{"compound": "TaGa₃Sr₃Si₂O₁₄", "space_group": "P321, no. 150", "method": "r2SCAN", "largest longitudinal component of the piezoelectric stress tensor in any direction [C m⁻²]": 0.39, "maximum longitudinal piezoelectric coefficient d_33* [pC/N]": 4.3, "highest piezoelectric d constant for shear deformation [pC/N]": 8.7, "magnitude of the hydrostatic piezoelectric strain constant [pC/N]": 0.0, "maximum longitudinal piezoelectric voltage coefficient [mV m/N]": 41.2, "square of the maximum thickness-mode electromechanical coupling factor [%]": 1.0}